Calculated properties

With SCAN, we obtain for NaBaP$_{3}$O$_{9}$ (P2$_{1}$2$_{1}$2$_{1}$) a unit cell volume (Z = 4) of 779.5 Å³.
Calculations on BiSAt (P2$_{1}$/m) with DFT (LDA) yield a volume of the unit cell of 206.1 Å³ and a number of atoms in the cell of 6.
With DFT-r2SCAN, we obtain for Ba$_{2}$Ir$_{3}$O$_{10}$ (C2/m) a unit cell volume (60 atoms) of 781.8 Å³.
With MACE-MPA-0 (machine-learned potential), we obtain for Pb$_{2}$ScNbO$_{6}$ (Amm2) a volume of the unit cell (Z = 2) of 290.8 Å³.
Calculations on La$_{3}$Ag$_{4}$Sn$_{2}$Ge$_{2}$ (C2/m) with DFT-r2SCAN yield a cell volume V of 521.8 Å³, a number of atoms in the cell of 22 and a volume per atom of 23.72 Å³.
Calculations on InP (P6$_{3}$/mmc) with DFT-PBE yield a conventional cell volume of 86.44 Å³ and a number of formula units Z of 2.
With DFT-r2SCAN, we obtain for Cs$_{2}$MgBr$_{4}$ (I4/mmm) a cell volume of 519.2 Å³ and a number of formula units Z of 2.
With DFT-PBEsol, we obtain for TiGe2 (Cmcm) a cell volume V (Z = 4) of 188.3 Å³.
With PET-OMAD-S (machine-learned potential), we obtain for Mg$_{4}$Tl$_{3}$Ag (Im-3m) a unit-cell volume of 351.5 Å³ and a number of atoms in the cell of 16.
With PET-OMat-S (machine-learned potential), we obtain for In$_{2}$Ga$_{4}$As$_{5}$N (Cm) a unit cell volume of 556.2 Å³ and a number of atoms in the cell of 24.
With PET-OMat-S (machine-learned potential), we obtain for CsPbI3 (Pm-3m) a unit cell volume (Z = 1) of 261.6 Å³.
With MACE-MPA-0 (machine-learned potential), we obtain for monoclinic ReMoSbS2 (Pm) a unit cell volume of 188.4 Å³ and a number of atoms in the cell of 10.
Calculations on Na2Cu2Si4O11·2H2O (P-1) with r2SCAN+U yield a cell volume V of 270.2 Å³, a number of atoms in the cell of 25 and a volume per atom of 10.81 Å³.
Calculations on ScPd$_{6}$Te (P4/mmm) with DFT-r2SCAN yield a conventional cell volume of 129.5 Å³ and a number of formula units Z of 1.
With DFT-HSE06, we obtain for Y$_{2}$Ge$_{3}$O$_{9}$ (P6$_{3}$/mcm) a unit cell volume of 406.3 Å³ and a number of atoms in the cell of 28.
Calculations on YAlSi2 (P-3m1) with DFT-HSE06 yield a unit cell volume (8 atoms) of 156.2 Å³.